{"formula": "Al₄RuNi₃", "sg": "P4/mmm", "xc": "r2SCAN", "interband ε2 (0.5 eV)": 50, "interband ε2 (0.75 eV)": 34, "interband ε2 (1 eV)": 29, "interband ε2 (1.25 eV)": 19, "interband ε2 (1.5 eV)": 12, "interband ε2 (2 eV)": 14}
{"formula": "Fe2Co3Ge", "sg": "P-3m1", "xc": "r2SCAN", "interband ε2 (3 eV)": 17, "interband ε2 (5 eV)": 6.3}
{"formula": "Cu₁₀ScY", "sg": "Pmmm", "xc": "r2SCAN", "interband ε2 (0.5 eV)": 89, "interband ε2 (0.75 eV)": 63, "interband ε2 (1 eV)": 30, "interband ε2 (1.25 eV)": 17, "interband ε2 (1.5 eV)": 12, "interband ε2 (2 eV)": 11}
{"formula": "CuPtPdMg₃Y₃", "sg": "P6̄", "xc": "r2SCAN", "interband ε2 (0.5 eV)": 84, "interband ε2 (0.75 eV)": 69, "interband ε2 (1 eV)": 36, "interband ε2 (1.25 eV)": 24, "interband ε2 (1.5 eV)": 15, "interband ε2 (2 eV)": 17}
{"formula": "Ga₄Au₅Ni", "sg": "C2/m", "xc": "r2SCAN", "interband ε2 (3 eV)": 13, "interband ε2 (5 eV)": 5.5}
{"formula": "GaAu₂SrGe", "sg": "P4/nmm", "xc": "r2SCAN", "interband ε2 (3 eV)": 8.1, "interband ε2 (5 eV)": 6.3}
{"formula": "ZnFe₂V", "sg": "P4/mmm", "xc": "r2SCAN", "interband ε2 (3 eV)": 18, "interband ε2 (5 eV)": 9.1}
{"formula": "ZnRh₅Sc₄", "sg": "P4/mmm", "xc": "r2SCAN", "interband ε2 (0.5 eV)": 72, "interband ε2 (0.75 eV)": 59, "interband ε2 (1 eV)": 46, "interband ε2 (1.25 eV)": 28, "interband ε2 (1.5 eV)": 20, "interband ε2 (2 eV)": 11}
{"formula": "MoTiC₂", "sg": "R3m", "xc": "r2SCAN", "interband ε2 (0.5 eV)": 6.9, "interband ε2 (0.75 eV)": 7.0, "interband ε2 (1 eV)": 6.7, "interband ε2 (1.25 eV)": 6.4, "interband ε2 (1.5 eV)": 8.6, "interband ε2 (2 eV)": 40}
{"formula": "AuPd₄La", "sg": "Cmmm", "xc": "r2SCAN", "interband ε2 (3 eV)": 12, "interband ε2 (5 eV)": 6.2}
{"formula": "Pd₂Mg₄La", "sg": "P4₂/mnm", "xc": "r2SCAN", "interband ε2 (3 eV)": 7.7, "interband ε2 (5 eV)": 4.7}
{"formula": "Pd₂Mg₄Ba", "sg": "P4₂/mnm", "xc": "r2SCAN", "interband ε2 (3 eV)": 7.4, "interband ε2 (5 eV)": 2.6}
{"formula": "MgY₂La₈", "sg": "C2/m", "xc": "r2SCAN", "interband ε2 (0.5 eV)": 105, "interband ε2 (0.75 eV)": 68, "interband ε2 (1 eV)": 48, "interband ε2 (1.25 eV)": 37, "interband ε2 (1.5 eV)": 29, "interband ε2 (2 eV)": 20}
{"formula": "Sc2RhPt", "sg": "Fm-3m", "xc": "r2SCAN", "interband ε2 (3 eV)": 5.9, "interband ε2 (5 eV)": 14}
{"formula": "CaRu2P2", "sg": "I4/mmm", "xc": "r2SCAN", "interband ε2 (0.5 eV)": 11, "interband ε2 (0.75 eV)": 14, "interband ε2 (1 eV)": 15, "interband ε2 (1.25 eV)": 15, "interband ε2 (1.5 eV)": 14, "interband ε2 (2 eV)": 16}
{"formula": "CoLuGe₂", "sg": "Cmcm", "xc": "r2SCAN", "interband ε2 (0.5 eV)": 40, "interband ε2 (0.75 eV)": 28, "interband ε2 (1 eV)": 19, "interband ε2 (1.25 eV)": 16, "interband ε2 (1.5 eV)": 16, "interband ε2 (2 eV)": 11}
{"formula": "AuRhY₂", "sg": "P4/mmm", "xc": "r2SCAN", "interband ε2 (0.5 eV)": 26, "interband ε2 (0.75 eV)": 28, "interband ε2 (1 eV)": 18, "interband ε2 (1.25 eV)": 8.7, "interband ε2 (1.5 eV)": 9.0, "interband ε2 (2 eV)": 6.5}
{"formula": "ScSe", "sg": "Cmcm", "xc": "r2SCAN+rVV10", "interband ε2 (0.5 eV)": 6.1, "interband ε2 (0.75 eV)": 6.5, "interband ε2 (1 eV)": 21, "interband ε2 (1.25 eV)": 20, "interband ε2 (1.5 eV)": 11, "interband ε2 (2 eV)": 4.0}
{"formula": "MoVP₂", "sg": "P3̄m1", "xc": "r2SCAN", "interband ε2 (0.5 eV)": 34, "interband ε2 (0.75 eV)": 45, "interband ε2 (1 eV)": 40, "interband ε2 (1.25 eV)": 28, "interband ε2 (1.5 eV)": 27, "interband ε2 (2 eV)": 23}
{"formula": "InRh₂Ca", "sg": "P4/mmm", "xc": "r2SCAN", "interband ε2 (3 eV)": 9.6, "interband ε2 (5 eV)": 8.2}
{"formula": "Ga₂Zn₂Au₂Sc", "sg": "R3̄m", "xc": "r2SCAN", "interband ε2 (3 eV)": 14, "interband ε2 (5 eV)": 7.1}
{"formula": "IrFeK₂O₆", "sg": "Fm3̄m", "xc": "r2SCAN+U", "interband ε2 (0.5 eV)": 2.2, "interband ε2 (0.75 eV)": 20, "interband ε2 (1 eV)": 10, "interband ε2 (1.25 eV)": 3.6, "interband ε2 (1.5 eV)": 7.1, "interband ε2 (2 eV)": 6.7}
{"formula": "Sc5Ru4In", "sg": "P4/mmm", "xc": "r2SCAN", "interband ε2 (0.5 eV)": 50, "interband ε2 (0.75 eV)": 29, "interband ε2 (1 eV)": 10, "interband ε2 (1.25 eV)": 8.0, "interband ε2 (1.5 eV)": 13, "interband ε2 (2 eV)": 14}
{"formula": "InMg₂La₃", "sg": "P4/mmm", "xc": "r2SCAN", "interband ε2 (3 eV)": 11, "interband ε2 (5 eV)": 5.0}
{"formula": "Sc4PdPt2Ag", "sg": "R-3m", "xc": "r2SCAN", "interband ε2 (3 eV)": 4.6, "interband ε2 (5 eV)": 12}
{"formula": "InZnZr₂", "sg": "P4/mmm", "xc": "r2SCAN", "interband ε2 (3 eV)": 16, "interband ε2 (5 eV)": 12}
{"formula": "ordered Mg₀.₅Zn₀.₅Zr", "sg": "Cm", "xc": "r2SCAN", "interband ε2 (3 eV)": 14, "interband ε2 (5 eV)": 7.5}
{"formula": "AlYbCsSe₃", "sg": "Cmcm", "xc": "r2SCAN+rVV10", "interband ε2 (3 eV)": 0.69, "interband ε2 (5 eV)": 5.9}
{"formula": "Pd₂Sr₂Sb₃", "sg": "Cmcm", "xc": "r2SCAN+rVV10", "interband ε2 (0.5 eV)": 29, "interband ε2 (0.75 eV)": 26, "interband ε2 (1 eV)": 25, "interband ε2 (1.25 eV)": 24, "interband ε2 (1.5 eV)": 24, "interband ε2 (2 eV)": 13}
{"formula": "Sn2AsSe", "sg": "I41/amd", "xc": "r2SCAN+rVV10", "interband ε2 (0.5 eV)": 32, "interband ε2 (0.75 eV)": 21, "interband ε2 (1 eV)": 18, "interband ε2 (1.25 eV)": 11, "interband ε2 (1.5 eV)": 17, "interband ε2 (2 eV)": 39}
{"formula": "antiperovskite AlEr₃C", "xc": "r2SCAN", "interband ε2 (3 eV)": 20, "interband ε2 (5 eV)": 5.5}
{"formula": "ScZr2Ir4Zn", "sg": "R-3m", "xc": "r2SCAN", "interband ε2 (3 eV)": 14, "interband ε2 (5 eV)": 16}